First-principles data

Formula	Space group	Method	Result
Ba4O8Pd2Zr	No. 71	HSE06	conventional cell volume 490.5 Å³; number of formula units Z 2
C5Nb3Ta2	No. 71	GGA-PBEsol	conventional cell volume 219.7 Å³; number of formula units Z 2
Al4Cu2Ir	No. 65	HSEsol	cell volume (14 atoms) 198.2 Å³
Si5GeP8	Pm	r²SCAN	unit-cell volume 286.1 Å³; number of formula units Z 1